Calculations on Am<sub>2</sub>Zr<sub>7</sub>O<sub>16</sub> (R-3) with hybrid DFT (HSE06) yield a theoretical band gap of 1.23 eV.

Calculations on L10 AuCu (P4/mmm) (under biaxial strain of -4.5% in the (100) plane) with hybrid DFT (HSE06) yield a theoretical band gap of 0.00 eV.

With G0W0 with spin-orbit coupling, we obtain for SnGe2As3 (C2/m) a theoretical band gap of 0.82 eV.

With GW (G0W0@r2SCAN), we obtain for Sr(NH<sub>2</sub>)<sub>2</sub> (I4<sub>1</sub>/amd) a theoretical band gap of 5.22 eV.

Calculations on Ge<sub>3</sub>SiC<sub>4</sub> (P-6m2) with hybrid DFT (HSE06) yield a theoretical band gap of 2.28 eV.

With hybrid DFT (HSE06), we obtain for C<sub>8</sub>H<sub>22</sub>MnSi<sub>2</sub> (P-1) a theoretical band gap of 4.67 eV.

Calculations on SnWMoS<sub>6</sub> (Cm) (+2% strain along [010], no Poisson relaxation) with DD-PBE0 yield a theoretical band gap of 0.64 eV.

Calculations on InGaSe<sub>2</sub> (P3m1) with vdW-DF yield a theoretical band gap of 0.23 eV.

With hybrid DFT (HSE06), we obtain for BiNiUO6 (P-3) a theoretical band gap of 1.38 eV.

With DD-r2SCANH with spin-orbit coupling, we obtain for YBi<sub>7</sub>Au<sub>4</sub>O<sub>18</sub> (P1) a theoretical band gap of 2.41 eV.

Calculations on SrNiSe<sub>3</sub> (P6<sub>3</sub>mc) with hybrid DFT (HSE06) yield a theoretical band gap of 0.00 eV.

With DFT (r2SCAN), we obtain for Ce<sub>2</sub>Pd<sub>9</sub>Sb<sub>3</sub> (Cmcm) a theoretical band gap of 0.00 eV.

With DFT (r2SCAN), we obtain for Sr2CuCoN2 (Pmmm) a theoretical band gap of 0.00 eV.

With hybrid DFT (HSE06), we obtain for AlAsO<sub>4</sub> (Fd-3m) (remark: doubtful: two programs disagree under PBEsol) a theoretical band gap of 4.88 eV.

Calculations on SrMgRh2Ge2 (P-3m1) with hybrid DFT (HSE06) yield a theoretical band gap of 0.00 eV.

With DFT (LDA), we obtain for Cs2CdSe2 (Ibam) a theoretical band gap of 1.68 eV.

With hybrid DFT (HSE06), we obtain for AcP (Fm-3m) a theoretical band gap of 0.56 eV.

With RS-DDH, we obtain for CaMgAsO4F (C2/c) a theoretical band gap of 8.03 eV.

With hybrid DFT (HSE06), we obtain for Pt<sub>3</sub>S<sub>8</sub> (R-3) a theoretical band gap of 0.00 eV.

With HISS, we obtain for CdPt<sub>5</sub>Pd<sub>2</sub> (I4/mmm) (+5.4% shear deformation between [001] and [100]) a theoretical band gap of 0.00 eV.

Calculations on HfPtGe (Pnma) with hybrid DFT (HSE06) yield a theoretical band gap of 0.00 eV.

With GW (G0W0@r2SCAN), we obtain for LiH (Fm-3m) a theoretical band gap of 5.51 eV.

With hybrid DFT (HSE06), we obtain for HfNTe (Pmmn) a theoretical band gap of 0.00 eV.

With hybrid DFT (HSE06), we obtain for C13H12N2O3 (P-1) a theoretical band gap of 4.02 eV.

With r2SCAN+rVV10, we obtain for NaTc<sub>12</sub>Br<sub>25</sub> (P-1) a theoretical band gap of 1.20 eV.

With DFT (r2SCAN), we obtain for PdHf<sub>2</sub>O<sub>5</sub> (P4/mbm) a theoretical band gap of 1.85 eV.

With hybrid DFT (HSE06), we obtain for RbFeOsO6 (P312) a theoretical band gap of 1.68 eV.

With hybrid DFT (HSE06), we obtain for CePS<sub>4</sub> (I4<sub>1</sub>/acd) a theoretical band gap of 3.46 eV.

With DFT (r2SCAN), we obtain for Th<sub>3</sub>Sb<sub>2</sub>N<sub>2</sub> (C2/m) a theoretical band gap of 0.10 eV.

With hybrid DFT (HSE06), we obtain for a random solid solution of Ga<sub>0.867</sub>Ru<sub>0.133</sub>Sb (F-43m) a theoretical band gap of 0.36 eV.

Calculations on Mg4Mn4Sn3Ge (I4mm) with hybrid DFT (HSE06) yield a theoretical band gap of 0.00 eV.

With r2SCAN+rVV10, we obtain for Tl<sub>5</sub>Te<sub>2</sub>I (I4/mcm) a theoretical band gap of 0.61 eV.